crystal; space group; theory; result
tetragonal neodymium oxyhydride (NdHO); P4/nmm; r²SCAN; "vibrational entropy (50 K) 4.5 J/(mol K); vibrational entropy (100 K) 15.3 J/(mol K); vibrational entropy (200 K) 36.6 J/(mol K); vibrational entropy (298 K) 54.3 J/(mol K); vibrational entropy (600 K) 94.5 J/(mol K); vibrational entropy (1000 K) 129.3 J/(mol K)"
rhombohedral Ca2BiZrO6; R3; r²SCAN; "vibrational entropy (50 K) 13 J/(mol K); vibrational entropy (100 K) 52 J/(mol K); vibrational entropy (200 K) 144 J/(mol K); vibrational entropy (298 K) 220 J/(mol K); vibrational entropy (600 K) 378 J/(mol K); vibrational entropy (1000 K) 502 J/(mol K)"
tetragonal CrNi5P; P4/mmm; r²SCAN; "energy above hull 38 meV/atom; cohesive energy 4.53 eV/atom; states at Fermi level 0.84 per eV per atom; unenhanced Sommerfeld coefficient 13.86 mJ/(mol K²); density 7.89 g/cm³"
orthorhombic K2AgCl3F; Immm; r2SCAN+rVV10; "energy above hull 39 meV/atom; cohesive energy 3.16 eV/atom; states at Fermi level 0.34 per eV per atom; unenhanced Sommerfeld coefficient 5.60 mJ/(mol K²); density 3.05 g/cm³"